Within PBEsol+DMFT, hexagonal La2NiCuGe2 (lanthanum nickel copper germanide) (space group P-6m2, No. 187) is found to have an electronic heat capacity coefficient γ of 6.348 mJ/(mol K²).